Cd2P2Sr (P-3m1, #164) / DFT-r2SCAN / elastic stiffness coefficient c33: 98.31 GPa / elastic stiffness coefficient c44: 33.73 GPa / ν_VRH: 0.241 / aggregate compressional wave velocity V_P: 4.606 km s⁻¹ / polycrystalline transverse sound velocity: 2.692 km s⁻¹ / θ_D from the mean sound velocity: 308.0 K
Mo5Mn (Cmmm) / DFT-r2SCAN / DOS(E_F): 0.60 per eV per atom
Ca2RhSn6 (Amm2) / DFT-r2SCAN / unscreened Drude plasma energy: 4.43 eV / lowest unscreened intraband plasma energy over electric-field directions: 2.67 eV / first (lowest) plasmon energy: 13.06 eV / Q_LSP (−ε′/ε″) at 633 nm: 0.19 / solar absorptance of an opaque sample: 37 % / luminous transmittance of a 10 nm thick film: 29 %
O4ScTa (Pnc2, #30), oxygen self-interstitial, in the growth that favours it most / r2SCAN with HSE06 band edges (remark: further charges may be stable) / defect formation energy of the +1 charge state for E_F at the valence band edge: 1.84 eV / defect formation energy of the 0 charge state for E_F at the valence band edge: 2.91 eV / defect formation energy of the -1 charge state for E_F at the valence band edge: 5.90 eV / defect formation energy of the -2 charge state for E_F at the valence band edge: 8.02 eV
AuGaOY4 (Cmcm, #63) / DFT-r2SCAN / real dielectric function ε_1(633 nm): 0.23 / imaginary dielectric function ε_2(633 nm): 20
Fe4GaMn (P3m1, #156) / DFT-r2SCAN / cell volume per atom: 12 A^3/atom
pyrite-type MgSe2, substitutional sulfur impurity at the selenium site / r2SCAN with HSE06 band edges / luminescence band width at 300 K for capture of a hole by the defect with charge -1: 0.56 eV
AgNRuSr2 (P4/mmm, #123) / DFT-r2SCAN / interband ε_2 at 0.5 eV: 22 / interband ε_2 at 0.75 eV: 27 / interband ε_2 at 1 eV: 23 / interband ε_2 at 1.25 eV: 20 / interband ε_2 at 1.5 eV: 13 / interband ε_2 at 2 eV: 9.4
Ba6NPdSb2 (P2_1/c, #14) / r2SCAN+rVV10 / net spin moment μ_S from a spin-orbit calculation: 0.97 μB per formula unit
Cl6HfSn (P-31c, #163) / r2SCAN+rVV10 / principal component of the electric field gradient at the hafnium site: 1.17 ×10²¹ V/m² / hafnium electric field gradient (EFG) asymmetry parameter: 0.00 / absolute value of the nuclear quadrupole coupling constant of hafnium: 95.3 MHz / highest Hf NQR frequency: 20.4 MHz / principal component of the electric field gradient at the tin site: 2.55 ×10²¹ V/m² / tin electric field gradient (EFG) asymmetry parameter: 0.00
BiCaMg (I4/mmm, #139) / r2SCAN+rVV10 / Ca 3d projected DOS at the Fermi level (states/eV per Ca atom): 0.21 / Bi 6s projected DOS at the Fermi level (states/eV per Bi atom): 0.009 / Bi 6p projected DOS at the Fermi level (states/eV per Bi atom): 0.15
Ir7Ta (Fm-3m, #225), at 300 K / DFT-r2SCAN / median MFP of heat-carrying phonons: 43 nm / median group velocity of heat-carrying phonons: 1.9 km s⁻¹ / median phonon lifetime (heat-carrying modes): 25 ps
C2H4ONF (P-1, #2) / r2SCAN+rVV10 / effective mass of electrons: 1.60 m_e
Sn2Th (Cmcm, #63) / r2SCAN+rVV10 / magnetization M: 0.0 μ_B/atom
amorphous As39Se55S6 (at.%) / r2SCAN with HSE06's shift (remark: a learned potential made the glass; this method failed a lab check: Tauc gap, between like materials) / calculated optical gap E_opt from Tauc extrapolation: 1.665 eV
NaFePO4 (Pnma) / r2SCAN+U / avg. spin mag. moment per Fe (own + induced): 4 μB
Sc4PSe3 (I4/mmm) / DFT-r2SCAN / bulk modulus: 90 GPa
zinc blende AlAs / HSE06+D3 / formation energy: -0.5 eV/atom [lab value: formation enthalpy = -28 kcal/mol]
BaGeTe2 (C2/c, #15) / r2SCAN+rVV10 / maximum phonon frequency: 177 cm⁻¹ / frequency of the uppermost LO branch as q → 0: 177 cm⁻¹
Fm-3m Al(110) on Pm-3m SrTl(110) / r2SCAN+rVV10 / W_sep: 1.77 J m-2 / minimum interfacial distance: 2.88 Å / contact potential across the interface: 1.13 eV
CaN2W (P6_3/mmc, #194) / r2SCAN, at 300 K with vibrations / equilibrium volume at 300 K (r2SCAN + phonons): 11.32 A^3/atom
AlCo4GeMn2 (R-3m, #166) / DFT-r2SCAN / Mn local moment: 3.01 μB / Al local moment: -0.10 μB / Ge local moment: -0.05 μB
HfPd4Sb4Zr2 (I-42m, #121), holes / r2SCAN + SOC (remark: The undoped crystal's own electrons and holes change the coefficient by 10 μV/K or more up to 10¹⁸ per cm³ at 600 K and up to 10¹⁹ at 900 K, and the second set's often at heavier doping and lower temperature too. Those values hang on the gap, and on giving electrons and holes the same relaxation time. HSE06 gives these bands a gap of 0.77 eV) / maximum PF/τ at 300 K: 19 ×10¹⁰ W/(m K² s) / maximum PF/τ at 600 K: 45 ×10¹⁰ W/(m K² s) / maximum PF/τ at 900 K: 61 ×10¹⁰ W/(m K² s)
MgMnO6Sb (P-31c, #163) / r2SCAN+U / maximum ρλ over the transport axes: 58.7 ×10⁻¹⁶ Ω m² / current spin polarization: 100 %